DFT results

formula	space group	theory	maximum first-shell bond length around fluorine [angstrom]
C18H10F3NO6S4	P-1	rVV10	1.369